Calculated properties

orthorhombic Co2Pt in Cmcm was studied in PBEsol, where its longest Co–neighbour distance in the first coordination sphere equals 2.742 Å.